DFT results

MgZn2CdSSeTe2 (P1) was studied in MACE-MPA-0+D3(BJ) (machine-learned potential), where its polycrystalline shear modulus in the Voigt-Reuss-Hill approximation equals 17.61 GPa, its VRH Young's modulus equals 47.39 GPa, its largest normal-mode wavenumber at the simulation cell's Brillouin-zone center equals 336.1 1/cm, its enthalpy of mixing ΔH_mix from the P-4 end members Zn2Cd2SSeTe2 and Mg2Zn2SSeTe2 equals 2.242 meV atom⁻¹, its isotropic Poisson ratio (VRH) equals 0.345 and its isotropic aggregate VP equals 3.907 km/s.

Tl2BaI4 (Cmmm) was studied in r2SCAN+rVV10, where its energy above the convex hull equals 65 meV atom⁻¹, its cohesion energy equals 3.07 eV per atom, its density ρ equals 5.27 g/cm^3 and its DFT+SOC formation energy equals -1.193 eV per atom.

Within DFT (r2SCAN), Cu2CdSiTe3Se (Cm) (remark: doubtful) is found to have a me* of 0.10 mₑ.

Holes in CoAsS (Pca21) was studied in r2SCAN+SOC (remark: The undoped crystal's own electrons and holes change the coefficient by 10 μV/K or more up to 10¹⁸ per cm³ at 900 K, and the second set's often at heavier doping and lower temperature too. Those values hang on the gap, and on giving electrons and holes the same relaxation time. r2SCAN usually makes a gap too narrow. HSE06 gives these bands a gap of 1.73 eV), where its 300 K Seebeck coefficient when doped to 1e+18 carriers per cubic centimeter equals 629 μV/K, its 300 K Seebeck coefficient when doped to 1e+19 carriers per cubic centimeter equals 432 μV/K, its 300 K Seebeck coefficient when doped to 1e+20 carriers per cubic centimeter equals 243 μV/K and its 300 K Seebeck coefficient when doped to 1e+21 carriers per cubic centimeter equals 89 μV/K.

sodium orthogermanate (Na4GeO4) (P-1) (temperature: 600 K) was studied in DFT (r2SCAN), where its median mean free path (MFP) of heat-conducting phonons equals 8.2 nm, its median vg of heat-carrying phonons equals 3.0 km/s and its median phonon lifetime (heat-carrying modes) equals 2.4 ps.

Within DFT (r2SCAN), Hf3Ni4Bi2Sb2 (I-42m) is found to have an elastic tensor component C11 of 209 GPa, an elastic tensor component C12 of 68.6 GPa, an elastic tensor component C13 of 69.6 GPa, an elastic tensor component C33 of 205 GPa, an elastic tensor component C44 of 62.0 GPa and an elastic tensor component C66 of 66.4 GPa.

Li5YO4 (C2/m) was studied in r2SCAN+D3(BJ), where its direction-averaged optical dielectric constant equals 3.209 and its long-wavelength refractive index n∞ averaged over polarisation directions equals 1.791.

Within DFT (r2SCAN), MgNbO3(10-14) (R3c) is found to have an E_surf of 1.28 J m-2.

AuZn12Ga6 (R-3) was studied in DFT (r2SCAN), where its ωp equals 4.49 eV, its vF,rms equals 6.61 ×10⁵ m/s, its resistivity–mean free path product (ρλ) equals 17.7 ×10⁻¹⁶ Ω m², its minimum plasma frequency equals 4.27 eV, its ħω_p (max) equals 4.60 eV and its resistivity scaling figure of merit ρλ for the best axis equals 16.8 ×10⁻¹⁶ Ω m².

Within r2SCAN+rVV10, NiGe(001) grown on Ca4As2O(101) (remark: this method failed a lab check: work of separation) is found to have a W_sep of 1.33 J m-2.

Within PET-OMat-S (machine-learned potential), Ta4NbFe (C2/m) is found to have a polycrystalline shear modulus in the Voigt-Reuss-Hill approximation of 50.85 GPa, a VRH Young's modulus of 140.1 GPa, a largest normal-mode wavenumber at the simulation cell's Brillouin-zone center of 224.1 1/cm, an enthalpy of mixing ΔH_mix from the C2/m end members Ta5Fe and Nb5Fe of -21.12 meV atom⁻¹, an isotropic Poisson ratio (VRH) of 0.377 and an isotropic aggregate VP of 4.258 km/s.

Within DFT (r2SCAN), HoHP4O12 (P21/c) is found to have a G of 31.4 GPa, a Young's modulus of 74.2 GPa, a Poisson ratio of 0.18, a density ρ of 3.50 g/cm^3, a bulk modulus of elasticity of 37.0 GPa and a universal elastic anisotropy index of 0.50.

TbCd3 (P63/mmc) was studied in anisotropic Eliashberg theory in r2SCAN, where its anisotropic Migdal–Eliashberg critical temperature Tc (r²SCAN, SOC-corrected where applicable) equals 0.2 K.

Within r2SCAN+rVV10 shifted to the HSE06 gap, LiAg2PdBr6 (P1) is found to have a static refractive index n(0) of 2.62, an electronic contribution to the dielectric constant of 6.87, a RI at 589 nm of 2.30, a zero-frequency electronic birefringence Δn(0) of 0.150, an optical anisotropy Δn (589 nm) of 0.697 and an absorption threshold for vertical transitions at α = 1 μm⁻¹ of 1.32 eV.

Within DFT (PBEsol), NaCl-type scandium monosulfide (uniaxial strain ∥ [110]: +3.6%) is found to have a lowest ω_opt(Γ) (< 0 if imaginary) of 307.7 1/cm.

Within hybrid DFT (HSE06), Sr2CuO2ICl (I4mm) is found to have a calculated band gap of 2.68 eV.